Cu2Ga2Te3S [C2]; r2SCAN and r2SCAN+rVV10 (remark: signs depend on the cell's orientation); ionic contribution to the electro-optic coefficient r<sub>43</sub> -0.47 pm/V; ionic contribution to the electro-optic coefficient r<sub>63</sub> -0.54 pm/V; ionic contribution to the electro-optic coefficient r<sub>32</sub> -0.17 pm/V; ionic contribution to the electro-optic coefficient r<sub>41</sub> -0.32 pm/V; ionic contribution to the electro-optic coefficient r<sub>52</sub> -0.27 pm/V; ionic contribution to the electro-optic coefficient r<sub>12</sub> 0.48 pm/V
Pb<sub>2</sub>SeTe [P4/nmm], +2.4% biaxial strain in the (001) plane, other dimensions held; DFT (r2SCAN); mean in-plane stress σ<sub>∥</sub> (positive = tensile) 2.630 GPa
YNbRh<sub>2</sub>Sb<sub>2</sub> [Pmn2<sub>1</sub>]; r2SCAN shifted to the HSE06 gap; n(0) 3.99; ε<sub>inf</sub> 15.9; refractive index at 589 nm 5.64; birefringence in the long-wavelength limit 0.027; birefringence value (Δn) at λ = 589 nm 0.179; energy at which direct absorption first reaches 1 per micrometre 1.76 eV
Pd<sub>2</sub>Cu<sub>3</sub> [C2/m]; DFT (r2SCAN); bulk elastic modulus 171 GPa
Pd<sub>5</sub>AgP [P4/mmm]; DFT (r2SCAN); CIE L* 79; CIE a* 1; color parameter b* 3; chroma C* 3
YNb<sub>2</sub>O<sub>6</sub> [C2/m]; DFT (r2SCAN); C<sub>11</sub> 214 GPa; C<sub>12</sub> 102 GPa; C<sub>13</sub> 98.6 GPa; C<sub>22</sub> 282 GPa; C<sub>23</sub> 81.7 GPa; C<sub>33</sub> 174 GPa
Ta<sub>4</sub>VMoC<sub>4</sub> [P-1], v<sub>Ta</sub><sup>0</sup> (site 1 of 2), 30-atom cell, from the pure elements; DFT (PBEsol); formation enthalpy 3.82 eV
MgBe<sub>2</sub>N<sub>2</sub> [P-3m1], at 300 K; DFT (r2SCAN); lattice contribution to the thermal conductivity 41 W/m·K; monoisotopic lattice thermal conductivity 43 W/m·K; κ<sub>L</sub> at 100 nm grain size 26 W/m·K; phonon thermal diffusivity D<sub>ph</sub> 13 mm²/s; isochoric heat capacity per unit volume 3.13 MJ/(m³ K); specific-heat-weighted anharmonic phonon linewidth in percent of frequency 0.71
film of tetragonal ThOSe(001) on hexagonal MoSe<sub>2</sub>(0001); r2SCAN+rVV10; work of interfacial separation 0.302 J/m2; shortest film–substrate distance 3.65 Å; dipole-induced potential shift at the interface 0.0151 eV
CdNpO<sub>4</sub> [Cmmm], temperature: 300; r2SCAN+U (remark: without scattering by spins); lattice thermal conductivity along the most conductive direction at room temperature (BTE, r2SCAN+U) 13.66 W/m·K; orientation-averaged κ<sub>ph</sub> at room temperature with all elements monoisotopic (Boltzmann transport, r2SCAN with a Hubbard U correction) 9.22 W/m·K; κ<sub>L</sub> along a at room temperature (BTE, r2SCAN+U) 5.93 W/m·K; b-axis κ<sub>L</sub> at room temperature from the phonon BTE with r2SCAN+U 7.93 W/m·K; κ<sub>ph</sub> ∥ c (300 K, BTE, r2SCAN with Hubbard U) 13.66 W/m·K
NaTlGa2Cl8 [#148]; r2SCAN+rVV10; effective mass of conduction electrons within the a–b plane 0.86 m_0; electron effective mass m<sub>e</sub>* along the c direction 3.4 m_0
C<sub>8</sub>H<sub>4</sub>N<sub>8</sub>Tl<sub>2</sub> [C2/c]; DFT (r2SCAN); bandgap (r2SCAN, SOC not included) 3.18 eV